First-principles data

formula; symmetry; method; result
Ta2V3Re6Si (tantalum vanadium rhenium silicide); Amm2; r2SCAN; "cell volume V 349.6 Å³; number of formula units Z 2"
Ti2Ni3As4; Pm; r²SCAN+rVV10; unit cell volume (72 atoms) 1066 Å³